Simulation summary

Li4CuTeO6 [C2] was studied in r²SCAN+U, where its unsigned on-site spin magnetic moment (Cu, w/ SOC) equals 0.70 μ_B.